Calculated properties

* Ni₆GaAs in P4/mmm: r²SCAN stiffness matrix element C11 295 GPa, stiffness matrix element C12 168 GPa, stiffness matrix element C13 162 GPa, stiffness matrix element C33 295 GPa, stiffness matrix element C44 109 GPa, stiffness matrix element C66 110 GPa
* Sc₃MoAl₈ in R3m: r²SCAN shear modulus 89.0 GPa, Young's modulus 210 GPa, transverse contraction ratio 0.18, theoretical density 3.64 g cm⁻³, bulk modulus −V(∂P/∂V) 110 GPa, universal anisotropy index A^U 0.02
* HgGeSe(2 0 1) surface in C2/m, Hg termination above Ge: r2SCAN+rVV10 outward relaxation of surface Hg atoms relative to the slab center 0.24 angstrom
* BaSrCdBr₆ in Imm2: HSE06 softest optical mode frequency at q = 0 (negative if unstable) -59.69 cm^-1
* ordered WSe₀.₅S₁.₅ in Pm: r2SCAN+rVV10 stiffness matrix element C46 -3.7 GPa
* Sr2AlSiP in P21/m: HSE06 + spin-orbit coupling intrinsic Seebeck coefficient at 600 K 137 uV/K, intrinsic Seebeck coefficient at 900 K 88 uV/K
* SrMg(SO₄)₂ in R3̄, at 600 K: r²SCAN phonon thermal conductivity in the a direction inside one 100 nm grain 1.4 W m-1 K-1, lattice thermal conductivity along the b axis within a single 100 nm grain 1.4 W m-1 K-1, c-axis lattice thermal conductivity of a single 100 nm grain 0.94 W m-1 K-1
* BaAlSbSe4 in P21/m: r2SCAN+rVV10 me* 0.86 m0